Calculated properties

Task: estimate the rev-vdW-DF2 result for BaB$_{2}$F$_{8}$ (P$\bar{3}$m1).
Answer: ΔH$_{f}$ -3.29 eV per atom

Task: estimate the PBEsol result for Lu3NiAl3Ge2 (P-62m).
Answer: ΔH$_{f}$ -0.76 eV per atom

Q: What does r2SCAN-L give for SnTaS3Se (P3m1) (remark: doubtful: it includes the strain energy of another functional's geometry)?
A: The ΔH$_{f}$ is -0.74 eV per atom.

Q: What does revTPSS give for RbCdIrH$_{6}$ (F$\bar{4}$3m)?
A: The ΔH$_{f}$ is 0.04 eV per atom.

Q: What does r2SCAN give for InGaO (P6$_{3}$/mmc)?
A: The ΔH$_{f}$ is -1.01 eV per atom.

Q: What does r2SCAN+U+rVV10 give for TlCrGe$_{2}$Br$_{8}$ (P$\bar{3}$)?
A: The ΔH$_{f}$ is -0.74 eV per atom.

Task: estimate the r2SCAN+rVV10 result for Ba$_{2}$InSb$_{2}$ (Cmc2$_{1}$).
Answer: ΔH$_{f}$ -0.97 eV per atom

Task: estimate the r2SCAN result for a random alloy of Ir$_{0.267}$Co$_{0.733}$Al (Pm$\bar{3}$m).
Answer: ΔH$_{f}$ -0.67 eV per atom

Q: What does PBEsol give for Sc2Pt6B (Fm-3m)?
A: The ΔH$_{f}$ is -0.96 eV per atom.

Task: estimate the r2SCAN result for Sr$_{4}$PtCu$_{3}$ (Pmm2).
Answer: ΔH$_{f}$ -0.28 eV per atom

Task: estimate the r2SCAN result for MgTaVRhIr$_{2}$Sb$_{3}$ (Cm).
Answer: ΔH$_{f}$ -0.59 eV per atom

Task: estimate the r2SCAN result for BaIrZnGa2 (P4/mmm).
Answer: ΔH$_{f}$ -0.56 eV per atom

Q: What does r2SCAN give for CdGePAs (I212121)?
A: The ΔH$_{f}$ is -0.16 eV per atom.

Q: What does AM05 give for SrFeRuO6 (P312) (remark: doubtful: it includes the strain energy of another functional's geometry)?
A: The ΔH$_{f}$ is -1.47 eV per atom.

Q: What does r2SCAN+rVV10 give for Na$_{3}$La$_{2}$YSe$_{6}$ (C2/m)?
A: The ΔH$_{f}$ is -2.00 eV per atom.

Q: What does r2SCAN+D3(BJ) give for HfTi2S6 (R-3)?
A: The ΔH$_{f}$ is -1.68 eV per atom.